{"compound": "2H-S2Sn", "system": "hole carriers", "method": "PBEsol on HSE06 bands+SOC", "total DOS mass md* at T = 300 K [m_0]": 6.5, "effective density of states N_eff at 300 K [×10¹⁹ per cm³]": 42, "modelled thermopower at 300 K for a carrier density of 1 × 10¹⁸ cm⁻³ [μV K⁻¹]": 660, "calculated maximum power factor S²σ at T = 300 K [μW/(cm K²)]": 8.4, "optical dielectric constant": 6.70, "static dielectric constant": 13.7}